Crystal; Symmetry; System; Functional; Unrelaxed formation energy [eV]; Change of net moment [μB]
orthorhombic TaMn2B4; Immm; neutral B vacancy (V(B)), site 4i at 0 0 0.43, B-rich; r2SCAN meta-GGA; 1.44; 0.7
cubic YV2Al20; Fd-3m; neutral vanadium vacancy (Vac(V)), V-rich; r2SCAN meta-GGA; 2.23; 0.0